Calculated properties

According to r²SCAN, Y$_{3}$TeO$_{7}$ in Cmcm, No. 63 has a V$_{zz}$(Te) of 13.4 ×10²¹ V/m² and a Te-site field-gradient asymmetry parameter of 0.09.

According to HSE, Cu$_{2}$MgGeTe$_{4}$ in I$\bar{4}$, No. 82 has a calculated minimum direct band gap of 0.80 eV.

According to r²SCAN+rVV10, amorphous Si-Al-Hf-O (cation ratio Si:Al:Hf = 40:31:29) (remark: a learned potential made the glass) has a vibrational specific heat (harmonic, T = 500 K) of 0.583 J g⁻¹ K⁻¹ and a vibrational specific heat (harmonic, T = 600 K) of 0.614 J g⁻¹ K⁻¹.

According to HSE, intermetallic Sr$_{3}$Pd$_{3}$Ga$_{2}$Sn in Imm2, No. 44 (remark: doubtful: it includes the strain energy of another functional's geometry) has a ΔE$_{f}$ of -0.72 eV atom⁻¹.

According to MACE-MPA-0 (machine-learned potential), zinc-blende cupric oxide (-2.4% uniaxial strain along [110]) has a min. optical phonon freq. at Γ (imag. as negative) of 287.3 cm-1.

At the r²SCAN+U+SOC level, electrons in Sr2CoNbO6 in Fm-3m shows a maximum S²σ/τ at 300 K of 39 ×10¹⁰ W/(m K² s), a maximum S²σ/τ at 600 K of 69 ×10¹⁰ W/(m K² s) and a maximum S²σ/τ at 900 K of 94 ×10¹⁰ W/(m K² s).

According to TASK, 24R-silicon carbide has an excess of the minimum direct energy gap over E$_{g}$ (DFT, TASK functional) of 1.21 eV.

According to r²SCAN, intermetallic In$_{4}$Sn$_{3}$ in R$\bar{3}$m, No. 166 has a real permittivity ε′ at 633 nm of -38 and an absorptive part ε$_{2}$ of the complex permittivity for 633 nm light of 20.

According to r²SCAN, rubidium lithium rhenium oxide (RbLiRe$_{2}$O$_{8}$) in C2/m, No. 12 has a calculated band gap E$_{g}$ of 4.66 eV.

According to HSE, CaB$_{2}$S$_{4}$ in R$\bar{3}$, No. 148 has a calculated band gap E$_{g}$ of 3.82 eV.

At the r²SCAN+rVV10 with HSE06 band edges level, Bi$_{2}$MoO$_{6}$(120) with a cubic lanthanum aluminate (110) overlayer shows a valence band offset (LaAlO$_{3}$ relative to Bi$_{2}$MoO$_{6}$) of -0.35 eV and a conduction band offset (LaAlO$_{3}$ relative to Bi$_{2}$MoO$_{6}$) of 1.48 eV.

According to r²SCAN+rVV10 with HSE06 band edges, a silver(110) contact to KDyS$_{2}$(10$\bar{1}$4) (remark: this method failed a lab check: a barrier's change between two metals on one substrate; 4f levels left out) has a barrier height Φ$_{Bn}$ of 0.752 eV and a barrier height Φ$_{Bp}$ of 2.41 eV.